DFT results

RuO2 in C2/m, +1% biaxial strain in the (001) plane, other dimensions held
functional: GFN1-xTB (tight binding)
strain-induced change in total energy: 2.495 meV/atom
mean in-plane stress σ∥ (positive = tensile): 3.260 GPa

Cu2CdGeTe4 in I-42m, +1.6% uniaxial strain along [001]
functional: LDA
strain-induced change in total energy: 0.873 meV/atom
tension-positive uniaxial stress: 0.627 GPa

ZnTe in F-43m, cubic, -1.5% biaxial strain in the (001) plane, other dimensions held
functional: LDA
strain-induced change in total energy: 4.910 meV/atom
mean in-plane stress σ∥ (positive = tensile): -1.998 GPa

MoSi2-type Zr2Pd in I4/mmm, tetragonal, +1.5% shear strain between [110] and [001]
functional: PET-MAD-S 1.6 (machine-learned potential)
strain-induced change in total energy: 0.869 meV/atom
tangential stress: 0.837 GPa

SO3 in P2_1/c, monoclinic, +4.5% shear strain between [001] and [010]
functional: SevenNet-l3i5+D3(BJ) (machine-learned potential)
strain-induced change in total energy: 0.523 meV/atom
tangential stress: 0.279 GPa

WGaP in C2, +4.5% biaxial strain in the (001) plane
functional: MACE-MPA-0 (machine-learned potential)
strain-induced change in total energy: 35.96 meV/atom
mean in-plane stress σ∥ (positive = tensile): 8.438 GPa

rock-salt SrO in Fm-3m, cubic, -1.2% biaxial strain in the (110) plane
functional: PBEsol
strain-induced change in total energy: 3.150 meV/atom
mean in-plane stress σ∥ (positive = tensile): -2.371 GPa

monoclinic HfO2, +4.5% shear strain between [010] and [001]
functional: PBEsol
strain-induced change in total energy: 7.381 meV/atom
tangential stress: 4.607 GPa

Ca2MoSeO8 in I-4, tetragonal, +1.8% shear strain between [110] and [001]
functional: r2SCAN
strain-induced change in total energy: 0.528 meV/atom
tangential stress: 0.719 GPa

Sc2FeRuIn2 in Amm2, orthorhombic, +1.2% uniaxial strain along [100]
functional: SOGGA
strain-induced change in total energy: 1.296 meV/atom
tension-positive uniaxial stress: 2.035 GPa

BSiPN4 in R3, rhombohedral, +4.5% biaxial strain in the (10-10) plane, other dimensions held
functional: PET-MAD-S 1.6+D3(BJ) (machine-learned potential)
strain-induced change in total energy: 69.35 meV/atom
mean in-plane stress σ∥ (positive = tensile): 19.45 GPa

ordered Sn0.75Ge0.25O2 in Immm, orthorhombic, -0.8% biaxial strain in the (001) plane
functional: MACE-MPA-0 (machine-learned potential)
strain-induced change in total energy: 2.420 meV/atom
mean in-plane stress σ∥ (positive = tensile): -4.171 GPa

Na3MoO3F3 in R3, rhombohedral, -1.5% biaxial strain in the (0001) plane
functional: PET-OMat-S (machine-learned potential)
strain-induced change in total energy: 1.797 meV/atom
mean in-plane stress σ∥ (positive = tensile): -1.379 GPa

AlP in P4_2/mnm, tetragonal, +3% biaxial strain in the (100) plane, other dimensions held
functional: GFN1-xTB (tight binding)
strain-induced change in total energy: 17.59 meV/atom
mean in-plane stress σ∥ (positive = tensile): 4.000 GPa

ordered BeS0.2Te0.8 in R3m, rhombohedral, +2% biaxial strain in the (10-10) plane
functional: GFN1-xTB (tight binding)
strain-induced change in total energy: 9.618 meV/atom
mean in-plane stress σ∥ (positive = tensile): 3.715 GPa

MgHg6Se5Te2 in R3m, rhombohedral, -2.4% biaxial strain in the (0001) plane, other dimensions held
functional: PBEsol
strain-induced change in total energy: 12.45 meV/atom
mean in-plane stress σ∥ (positive = tensile): -2.898 GPa

hcp Ag in P63/mmc, +1.5% shear strain between [11-20] and [0001]
functional: PET-OMAD-S (machine-learned potential)
strain-induced change in total energy: 0.459 meV/atom
tangential stress: 0.548 GPa

Y3PdNiCuSi3 in P-6, hexagonal, -1.2% biaxial strain in the (0001) plane
functional: CHGNet 0.3.0 (machine-learned potential)
strain-induced change in total energy: 1.619 meV/atom
mean in-plane stress σ∥ (positive = tensile): -1.244 GPa

InAl5P2As4 in P3m1, trigonal, -0.5% biaxial strain in the (0001) plane
functional: SevenNet-0 (machine-learned potential)
strain-induced change in total energy: 0.515 meV/atom
mean in-plane stress σ∥ (positive = tensile): -0.703 GPa

SnPtS2Te2 in P2/m, -3.6% uniaxial strain along [100]
functional: r2SCAN+D3(BJ)
strain-induced change in total energy: 2.252 meV/atom
tension-positive uniaxial stress: -0.745 GPa

Rb3NbO4 in I-42m, tetragonal, +4.5% biaxial strain in the (100) plane
functional: SevenNet-l3i5+D3(BJ) (machine-learned potential)
strain-induced change in total energy: 9.580 meV/atom
mean in-plane stress σ∥ (positive = tensile): 1.425 GPa

ordered In0.5Al0.5P in R3m, rhombohedral, +3% biaxial strain in the (11-20) plane
functional: LDA
strain-induced change in total energy: 19.34 meV/atom
mean in-plane stress σ∥ (positive = tensile): 4.493 GPa

BaIn2TeSe3 in C2, monoclinic, -1% biaxial strain in the (100) plane
functional: PET-OMat-S+D3(BJ) (machine-learned potential)
strain-induced change in total energy: 1.059 meV/atom
mean in-plane stress σ∥ (positive = tensile): -0.538 GPa

AcSBr in P4/nmm, tetragonal, -1.2% uniaxial strain along [001]
functional: r2SCAN
strain-induced change in total energy: 1.132 meV/atom
tension-positive uniaxial stress: -0.944 GPa